DFT results

* U3Rh3Ga8 in Imm2: r2SCAN V/N 18.0 Å^3/atom
* Sb12B2O21 in P1: r2SCAN magnetization M 0.00 μB per atom
* Sn2SbCl(11-20) in No. 166, thickness t = 9.0 Å: PBE mean nearest-neighbour (NN) spacing 2.871 angstrom, geometric slab thickness excluding atomic radii 7.265 angstrom, shortest nearest-neighbor distance 2.779 angstrom
* NiAs-type ScTe in P63/mmc, +2.4% uniaxial strain along [0001]: MACE-MPA-0 (machine-learned potential) lowest zone-centre optic mode frequency (negative when imaginary) 107.0 cm^-1
* Gd2Cu10P7 in R-3m: r2SCAN density ρ 6.52 g/cc, energy above the lowest-energy combination of other phases 54 meV per atom, cohesion energy 4.15 eV atom⁻¹, total density of states (TDOS) at EF 0.38 per eV per atom
* PbRhLa in No. 189: PBE density ρ 10.18 g/cc, energy above the lowest-energy combination of other phases -60 meV per atom, cohesion energy 4.96 eV atom⁻¹, total density of states (TDOS) at EF 1.08 per eV per atom
* HgLi2GeO4 in No. 121: PBEsol magnetization M 0.00 μB per atom
* OsK2F5Br in No. 107: HSE06 magnetization M 0.22 μB per atom